Q: What does PBEsol give for Cu2CdSnS4 (Fmm2)?
A: The cell volume (Z = 4) is 664.2 Å³.

Task: estimate the SevenNet-l3i5 (machine-learned potential) result for Cr₅Ge (Cmmm, no. 65).
Answer: volume of the conventional unit cell (12 atoms) 144.8 Å³ and volume per atom 12.07 Å³

Task: estimate the LDA result for TiSi2-type TiGe₂.
Answer: unit cell volume (Z = 8) 363.2 Å³

Q: What does r2SCAN give for Pb₂Mg₆Si (Immm, no. 71)?
A: The unit cell volume (Z = 2) is 444.2 Å³ and the volume per atom is 24.68 Å³.

Q: What does r2SCAN give for RuNiCaB₂ (I4̄m2, no. 119)?
A: The conventional cell volume (Z = 2) is 137.1 Å³.

Task: estimate the SevenNet-0 (machine-learned potential) result for Sc₂RuLi (Fm3̄m, no. 225).
Answer: volume of the conventional unit cell (16 atoms) 280.7 Å³

Q: What does r2SCAN give for WSnYbO₆ (P4mm, no. 99)?
A: The unit cell volume is 120.6 Å³ and the number of atoms in the cell is 9.

Task: estimate the HSE06+D3 result for YLiBr₄ (C2/m, no. 12).
Answer: unit-cell volume 365.3 Å³ and number of atoms in the cell 12